Computed values

compound	space group	functional	result
Ag2TeS3	C2/c	r2SCAN meta-GGA	mean energy of the filled sulfur 3p states measured from the Fermi level -3.62 eV
AmCuSe2	No. 156	r2SCAN meta-GGA	mean energy of the filled selenium 4p states measured from the Fermi level -2.97 eV
ZnInSb	Pnma	r²SCAN+rVV10	mean energy of the filled antimony 5s states measured from the Fermi level -9.28 eV; Sb 5p orbital occupancy per atom 4.0; mean energy of the filled antimony 5p states measured from the Fermi level -2.87 eV
InRb4Ge3Br12	No. 229	r²SCAN+rVV10	mean energy of the filled germanium 4s states measured from the Fermi level -7.64 eV; Ge 4p orbital occupancy per atom 1.8; Br 4p orbital occupancy per atom 5.4; mean energy of the filled bromine 4p states measured from the Fermi level -3.62 eV
BaYb2Se4	Pnma	r²SCAN+rVV10	mean energy of the filled selenium 4p states measured from the Fermi level -1.69 eV
La4SiAs2S	P2/m	r²SCAN+rVV10	mean energy of the filled arsenic 4s states measured from the Fermi level -9.88 eV; As 4p orbital occupancy per atom 3.8; mean energy of the filled arsenic 4p states measured from the Fermi level -1.94 eV; S 3p orbital occupancy per atom 4.7; mean energy of the filled sulfur 3p states measured from the Fermi level -3.75 eV
La3Cu2S6	I4/mmm	r2SCAN meta-GGA	mean energy of the filled sulfur 3p states measured from the Fermi level -3.59 eV
AmCuCs2Cl6	No. 225	r²SCAN+rVV10	mean energy of the filled americium 5f states measured from the Fermi level -0.79 eV; Cl 3p orbital occupancy per atom 5.5; mean energy of the filled chlorine 3p states measured from the Fermi level -3.72 eV
Y8AsP3Te3	R-3m	r²SCAN+rVV10	mean energy of the filled phosphorus 3p states measured from the Fermi level -3.34 eV; Te 5s orbital occupancy per atom 1.6; mean energy of the filled tellurium 5s states measured from the Fermi level -12.39 eV; Te 5p orbital occupancy per atom 4.6; mean energy of the filled tellurium 5p states measured from the Fermi level -4.00 eV
Rh5InS8	No. 216	r2SCAN meta-GGA	mean energy of the filled sulfur 3p states measured from the Fermi level -4.30 eV
Y2SbP	No. 166	r²SCAN+rVV10	mean energy of the filled phosphorus 3p states measured from the Fermi level -2.65 eV
CrMn2Tl3S6	No. 12	r2SCAN meta-GGA	mean energy of the filled chromium 3d states measured from the Fermi level -2.59 eV; S 3p orbital occupancy per atom 4.7; mean energy of the filled sulfur 3p states measured from the Fermi level -3.28 eV
BiGa3In2	No. 12	r2SCAN meta-GGA	mean energy of the filled gallium 4p states measured from the Fermi level -3.69 eV; Bi 6s orbital occupancy per atom 1.7; mean energy of the filled bismuth 6s states measured from the Fermi level -10.71 eV; Bi 6p orbital occupancy per atom 3.1; mean energy of the filled bismuth 6p states measured from the Fermi level -2.73 eV
Tl4TeSe5	I4/m	r²SCAN+rVV10	mean energy of the filled tellurium 5p states measured from the Fermi level -4.24 eV; Se 4p orbital occupancy per atom 4.4; mean energy of the filled selenium 4p states measured from the Fermi level -2.78 eV
Y4CTe3	No. 65	r²SCAN+rVV10	mean energy of the filled tellurium 5p states measured from the Fermi level -3.86 eV
FeMnLaC2	No. 119	r2SCAN meta-GGA	mean energy of the filled iron 3d states measured from the Fermi level -2.77 eV; C 2p orbital occupancy per atom 3.3; mean energy of the filled carbon 2p states measured from the Fermi level -4.26 eV